Formula	Symmetry	System	Theory	Remark	Result
lanthanum bismuth telluride La3BiTe3	R-3	-	HSE06+SOC	-	undoped conductivity over relaxation time (a, 300 K) 0.00015 ×10¹⁸ per Ω m s; undoped conductivity over relaxation time (a, 600 K) 0.048 ×10¹⁸ per Ω m s; undoped conductivity over relaxation time (a, 900 K) 0.40 ×10¹⁸ per Ω m s; undoped conductivity over relaxation time (c, 300 K) 9.3e-05 ×10¹⁸ per Ω m s; undoped conductivity over relaxation time (c, 600 K) 0.033 ×10¹⁸ per Ω m s; undoped conductivity over relaxation time (c, 900 K) 0.30 ×10¹⁸ per Ω m s
hafnium copper germanide Hf3Cu4Ge2	P-62m	(11-21) surface	DFT (r2SCAN)	-	adsorption energy of F by r2SCAN -2.601 eV
CoAgSn2 intermetallic	P-3m1	-	DFT (LDA)	doubtful: it includes the strain energy of another functional's geometry	formation energy -0.03 eV/atom
tetragonal CoPt (001)/rhombohedral YOF (0001) interface	-	-	r2SCAN+rVV10	-	shortest distance across 2.22 Å; interface dipole 0.92 eV
Cu(BF4)F	P4/n	-	r2SCAN+U	-	largest spin moment within a sphere 0.81 μB
Ga in place of Si at the interface of Er3Si5(11-21) on Si(001)	-	1.69×10¹⁴ per cm²	DFT (r2SCAN)	an idealized interface; this method failed its lab check	energy relative to the main interface site (in place of Si, in the interior of Si) 1.03 eV; energy relative to the main interface site (in place of Si, in the seventh atomic layer of Si) 0.99 eV; energy relative to the main interface site (in place of Si, in the third atomic layer of Si) 0.78 eV; energy relative to the main interface site (in place of Si, in the first atomic layer of Si) 0.27 eV; energy relative to the main interface site (in place of Si, in the first atomic layer of Er3Si5) 0.21 eV; energy relative to the main interface site (in place of Si, in the third atomic layer of Er3Si5) 0.00 eV
La8RuIn3 intermetallic	P63mc	-	DFT (r2SCAN)	-	electrons per atom (filled shells, La 5d) 2.2; band centre from the Fermi level (filled shells, La 5d) -1.44 eV; electrons per atom (filled shells, La 4f) 0.1; band centre from the Fermi level (filled shells, La 4f) -1.18 eV; electrons per atom (filled shells, Ru 4d) 7.3; band centre from the Fermi level (filled shells, Ru 4d) -2.17 eV
rosiaite-type calcium metaantimonate	-	substitutional W on the Sb site	r2SCAN with HSE06 band edges	-	transition level above valence band (+1/0) 3.73 eV
Y2Mo3O12 (yttrium molybdate)	P-421m	substitutional Nb on the Mo site, Wyckoff 4e, x = 0.21, y = 0.71, z = 0.64	r2SCAN with HSE06 band edges	-	transition level above valence band (0/-1) 1.62 eV; transition level below conduction band (0/-1) 3.40 eV
Gd2MgB4O10	P21/c	-	an estimate of Ce³⁺'s light (r2SCAN+U ΔSCF and a learned potential's force constants, scaled to measurement)	-	estimated energy of Ce³⁺'s 5d-4f emission 3.13 eV
Sc6Ru5Ga	Immm	-	DFT (r2SCAN)	-	resistivity times mean free path along worst axis 20.4 ×10⁻¹⁶ Ω m²
C8H18N2O12Se2V2	P-1	-	r2SCAN+U+rVV10 shifted to the HSE06 gap	-	refractive index at long wavelengths 1.69; electronic permittivity 2.87; refractive index at 589 nm 1.72; birefringence at long wavelengths 0.134; birefringence at 589 nm 0.145; Abbe number 38